HSE06 gives cobalt blue (CoAl2O4) a magnetic moment of 0.00 μB per formula unit.

r2SCAN predicts that Ag2CrSe2F [Pmmn] has a magnetic moment of 3.0 μB per formula unit.

HSE06 predicts that Fe2B2O5 [P-1] (remark: in its own antiferromagnetic order) has a magnetic moment of 0.00 μB per formula unit.

r2SCAN+SOC gives cubic perovskite BaFeO3 a magnetic moment of 4.00 μB per formula unit.